Calculated properties

r²SCAN+rVV10 predicts that the (10-10) face of HfSb in #194 has a vacuum work function of 4.5 eV.